* MnCr2Co5 in Cmmm: WC (remark: doubtful: it includes the strain energy of another functional's geometry) E_form 0.0 eV atom⁻¹
* PaSr2N3 in C2/m, no. 12: r2SCAN+rVV10 mean atomic volume 17 A^3/atom
* Ga2S3 in Imm2, no. 44, P_S, Wyckoff 4d, x = 0, y = 0.33, z = 0.24: r2SCAN with HSE06 band edges (remark: further charges may be stable) E_ZPL (electron capture, initial charge 0) 2.07 eV, reorganization energy for electron capture by the q = 0 defect 0.34 eV, mean energy of the phonons coupled to electron capture by a center of charge 0 30 meV, lower-bound estimate of the Huang–Rhys parameter S for electron trapping in charge state 0 11.4, classical barrier for nonradiative electron capture in the 0 charge state 2.18 eV, vertical emission energy for radiative electron capture by the 0 state 1.73 eV
* AlZnAsS in R3m, no. 160, Al 2p core level, reference: aluminium, in space group 225: r2SCAN E_B referred to the valence-band maximum (VBM) 72.69 eV, core-level binding energy shift -0.01 eV, initial-state shift -0.82 eV, core-hole screening contribution to the binding energy shift 0.82 eV